Task: estimate the r2SCAN meta-GGA result for Ca2B5 in C2/c.
Answer: shortest B–B bond length 1.55 Å and shortest Ca–B distance 2.65 Å

Task: estimate the HSE06 + spin-orbit coupling result for holes in YPdAs in Pnma.
Answer: absolute Seebeck coefficient S(T = 300 K) at doping level N = 1e+18 cm⁻³ 15 μV/K, absolute Seebeck coefficient S(T = 300 K) at doping level N = 1e+19 cm⁻³ 104 μV/K and absolute Seebeck coefficient S(T = 300 K) at doping level N = 1e+20 cm⁻³ 38 μV/K

Q: What does r2SCAN meta-GGA give for Ag13Au2 in P-1?
A: The g(EF) is 0.25 per eV per atom.

Task: estimate the r2SCAN+rVV10 result for Ce3LiNa4Se8 in R-3m.
Answer: 298 K rms displacement ⟨u_c²⟩^(1/2) of selenium atoms 0.113 Å and square root of the mean-square displacement (MSD) of Se along an axis normal to c at 298 K 0.115 Å

Task: estimate the r2SCAN+rVV10 result for PtAsSe4 in C2/m.
Answer: shear elastic modulus 19.9 GPa, elastic modulus 50.2 GPa, Poisson coefficient 0.26, volumetric mass density 7.31 g/cm³, bulk modulus B 19.7 GPa and universal anisotropy factor AU 6.2

Task: estimate the r2SCAN meta-GGA result for Cu4Pt4Ni5 in I4/m.
Answer: worst-axis resistivity scaling figure of merit ρ0 × λ 13.3 ×10⁻¹⁶ Ω m² and spin polarization of the current 60 %

Q: What does HSE06 hybrid DFT give for NbFeAs in P-62m (remark: not the ground state; doubtful: it relaxed to a cell whose proportions differ from the given one's by over 8%)?
A: The net magnetic moment μ is 0.88 Bohr magnetons per atom.

Task: estimate the r2SCAN+U result for Ba2YFeO5 in Cmc21.
Answer: electron DOS mass mde 11 m₀, NC (300 K) 9.4e+20 per cm³, energy distance to the next-lowest conduction band with the same spin orientation 0.00 eV, hole effective mass 13 m₀, hole density-of-states effective mass 12 m₀ and VB effective density of states at 300 K 1.1e+21 per cm³